Q: What does DFT-r2SCAN give for orthorhombic Hf5B6 (space group Cmmm)?
A: The Hf 5d electron count per atom (filled states) is 3.0, the barycentre of the filled part of the Hf 5d band referenced to the Fermi energy is -2.50 eV, the B 2p electron count per atom (filled states) is 2.5 and the barycentre of the filled part of the B 2p band referenced to the Fermi energy is -3.77 eV.

Task: estimate the DFT-r2SCAN result for orthorhombic Sc2NiIn2Sn4 (space group Cmmm).
Answer: In 5p electron count per atom (filled states) 2.1, barycentre of the filled part of the In 5p band referenced to the Fermi energy -3.66 eV, Sn 5s electron count per atom (filled states) 1.4, barycentre of the filled part of the Sn 5s band referenced to the Fermi energy -7.31 eV, Sn 5p electron count per atom (filled states) 2.8 and barycentre of the filled part of the Sn 5p band referenced to the Fermi energy -2.97 eV

Task: estimate the DFT-r2SCAN result for rhombohedral Cs2Pt(IO3)6 (space group R-3).
Answer: Cs 5p electron count per atom (filled states) 6.0, normalized first moment of the occupied Cs 5p projected density of states about the VBM -5.65 eV, Pt 5d electron count per atom (filled states) 7.6, normalized first moment of the occupied Pt 5d projected density of states about the VBM -3.31 eV, I 5p electron count per atom (filled states) 2.3 and normalized first moment of the occupied I 5p projected density of states about the VBM -5.13 eV

Task: estimate the r2SCAN+rVV10 result for trigonal YAgSnCl6 (space group P-31c).
Answer: Ag 4d electron count per atom (filled states) 9.9, normalized first moment of the occupied Ag 4d projected density of states about the VBM -1.92 eV, Y 4d electron count per atom (filled states) 1.6, Sn 5s electron count per atom (filled states) 2.0, normalized first moment of the occupied Sn 5s projected density of states about the VBM -4.82 eV and Sn 5p electron count per atom (filled states) 1.2

Task: estimate the r2SCAN+rVV10 result for Ba3Pt4Bi4 (space group P-1).
Answer: Ba 5p electron count per atom (filled states) 6.0, barycentre of the filled part of the Ba 5p band referenced to the Fermi energy -13.66 eV, Pt 5d electron count per atom (filled states) 9.3, barycentre of the filled part of the Pt 5d band referenced to the Fermi energy -2.87 eV, Bi 6s electron count per atom (filled states) 1.8 and barycentre of the filled part of the Bi 6s band referenced to the Fermi energy -11.20 eV

Q: What does DFT-r2SCAN give for monoclinic Sr2CuTaO6 (space group C2/m)?
A: The Cu 3d electron count per atom (filled states) is 9.0, the normalized first moment of the occupied Cu 3d projected density of states about the VBM is -2.93 eV, the Ta 5d electron count per atom (filled states) is 2.4, the normalized first moment of the occupied Ta 5d projected density of states about the VBM is -3.66 eV, the O 2p electron count per atom (filled states) is 5.1 and the normalized first moment of the occupied O 2p projected density of states about the VBM is -2.27 eV.

Q: What does DFT-r2SCAN give for orthorhombic NbRh5Pt6 (space group Immm)?
A: The Nb 4d electron count per atom (filled states) is 4.0, the barycentre of the filled part of the Nb 4d band referenced to the Fermi energy is -3.67 eV, the Rh 4d electron count per atom (filled states) is 8.2, the barycentre of the filled part of the Rh 4d band referenced to the Fermi energy is -2.66 eV, the Pt 5d electron count per atom (filled states) is 8.8 and the barycentre of the filled part of the Pt 5d band referenced to the Fermi energy is -3.90 eV.

Task: estimate the r2SCAN+rVV10 result for monoclinic RbTl2BSe3 (space group P21/m).
Answer: Se 4p electron count per atom (filled states) 4.5 and normalized first moment of the occupied Se 4p projected density of states about the VBM -2.25 eV

Task: estimate the r2SCAN+rVV10 result for monoclinic BaLaAlTe4 (space group P21/m).
Answer: Ba 5p electron count per atom (filled states) 6.0, normalized first moment of the occupied Ba 5p projected density of states about the VBM -13.74 eV, La 5d electron count per atom (filled states) 1.8, La 4f electron count per atom (filled states) 0.2, normalized first moment of the occupied La 4f projected density of states about the VBM -1.51 eV and Al 3p electron count per atom (filled states) 1.9

Q: What does DFT-r2SCAN give for orthorhombic ScNi6In6 (space group Immm)?
A: The Sc 3d electron count per atom (filled states) is 1.9, the barycentre of the filled part of the Sc 3d band referenced to the Fermi energy is -1.99 eV, the Ni 3d electron count per atom (filled states) is 8.9, the barycentre of the filled part of the Ni 3d band referenced to the Fermi energy is -1.75 eV, the In 5s electron count per atom (filled states) is 1.2 and the barycentre of the filled part of the In 5s band referenced to the Fermi energy is -6.03 eV.

Q: What does DFT-r2SCAN give for orthorhombic Rh3PdSi2 (space group Pmc21)?
A: The Rh 4d electron count per atom (filled states) is 8.4, the barycentre of the filled part of the Rh 4d band referenced to the Fermi energy is -2.87 eV, the Pd 4d electron count per atom (filled states) is 9.3, the barycentre of the filled part of the Pd 4d band referenced to the Fermi energy is -3.41 eV, the Si 3p electron count per atom (filled states) is 2.6 and the barycentre of the filled part of the Si 3p band referenced to the Fermi energy is -4.58 eV.

Task: estimate the r2SCAN+U+rVV10 result for monoclinic C6H12CaMnO12 (space group C2/c).
Answer: O 2p electron count per atom (filled states) 4.9 and normalized first moment of the occupied O 2p projected density of states about the VBM -4.56 eV

Task: estimate the r2SCAN+rVV10 result for monoclinic CsAgZnCl5 (space group C2/c).
Answer: Cl 3p electron count per atom (filled states) 5.6 and normalized first moment of the occupied Cl 3p projected density of states about the VBM -1.96 eV

Task: estimate the DFT-r2SCAN result for tetragonal TaRu3Ga2 (space group P4/mmm).
Answer: Ga 4p electron count per atom (filled states) 2.1 and barycentre of the filled part of the Ga 4p band referenced to the Fermi energy -4.01 eV

Q: What does r2SCAN+rVV10 give for orthorhombic La3BiS6 (space group Cmc21)?
A: The S 3p electron count per atom (filled states) is 4.7 and the normalized first moment of the occupied S 3p projected density of states about the VBM is -1.72 eV.

Task: estimate the DFT-r2SCAN result for CaLa12In3 (space group P4/mmm).
Answer: In 5p electron count per atom (filled states) 2.1 and barycentre of the filled part of the In 5p band referenced to the Fermi energy -1.20 eV